Calculated properties

Nb4 Ru1 [#12] by r2SCAN → real permittivity ε′ at 633 nm -10, ε″(633 nm) 29
Br12 Ca3 Cs4 Tl1 [#229] by r2SCAN+rVV10 → NN Ca–Br separation 2.81 Å, NN Tl–Br separation 2.88 Å, NN Cs–Br separation 4.02 Å
Ba2 O6 Re1 Sr1 [#12] by r2SCAN → DOS within ~0.2 eV of EF 0.557 states/eV per atom
chalcopyrite-type ZnGeP₂ by evGW0 from r2SCAN → evGW0 direct band gap 2.17 eV; vs expt.: smallest direct gap = 2.37 eV (chalcopyrite, 298 K)
Ga1 Ru1 Sr1 [#129] by r2SCAN → average partial charge on strontium by Bader partitioning 1.25 e, average partial charge on ruthenium by Bader partitioning -0.90 e, average partial charge on gallium by Bader partitioning -0.36 e
Cu11Hg4Si5Te20 [I-42m] by r2SCAN → formation energy from the elements -0.14 eV/atom
Cl5 Cs2 Tl3(100) surface [#12], t_film = 20.0 Å by HSE06 → surface energy γ 0.18 J m-2
Hg1 Te5 [#154] by r2SCAN+rVV10 → volume 33.2 Å³/atom
Au1 Cl8 H2 Tl1 [#2] by r2SCAN+rVV10 → energy above the hull (EAH) 10 meV per atom, cohesive energy 2.44 eV/atom, mass density 3.86 g/cm^3, formation energy with SOC -0.664 eV/atom
WGaS4 [C2/m] by SevenNet-0 (machine-learned potential) → VRH shear modulus G 27.96 GPa, isotropic Young's modulus in the Voigt–Reuss–Hill (VRH) scheme 73.32 GPa, largest normal-mode wavenumber at the simulation cell's Brillouin-zone center 416.6 cm^-1, VRH Poisson's ratio 0.311, polycrystalline longitudinal elastic wave velocity vl 4.419 km s⁻¹, transverse acoustic velocity vT in polycrystalline form 2.314 km s⁻¹
Pd8 Sb2 Zn1 [#71] by r2SCAN → imaginary part of the interband dielectric function at 0.5 eV 54, imaginary part of the interband dielectric function at 0.75 eV 48, imaginary part of the interband dielectric function at 1 eV 43, imaginary part of the interband dielectric function at 1.25 eV 36, imaginary part of the interband dielectric function at 1.5 eV 27, imaginary part of the interband dielectric function at 2 eV 18
cubic antiperovskite Sr₃PN, holes by HSE06 with spin–orbit coupling → thermoelectric power at 300 K and a carrier density of 1e+18 cm⁻³ 483 μV/K, thermoelectric power at 300 K and a carrier density of 1e+19 cm⁻³ 289 μV/K, thermoelectric power at 300 K and a carrier density of 1e+20 cm⁻³ 120 μV/K, thermoelectric power at 300 K and a carrier density of 1e+21 cm⁻³ 36 μV/K
tetragonal Sn(110) on top of orthorhombic Sb₂Se₃(100) by r2SCAN+rVV10 (remark: this method failed a lab check: work of separation) → work of separation 0.42 J m-2
Mg1 Rb2 Te4 U1 [#10] by r2SCAN+rVV10 → Rb 4p orbital occupancy per atom 6.0, DOS-weighted average of E − EF over occupied Rb 4p states -11.95 eV, U 6d orbital occupancy per atom 2.4, U 5f orbital occupancy per atom 2.9, DOS-weighted average of E − EF over occupied U 5f states -1.15 eV, Te 5s orbital occupancy per atom 1.8
Si3 Ti2 [#194] by PET-OMat-S (machine-learned potential) → lowest q = 0 optical phonon frequency ν_opt (minus sign if imaginary) 114.7 cm^-1
Ba1 Fe1 H8 Mn2 [#147] by HSE06 → calculated smallest direct gap 3.19 eV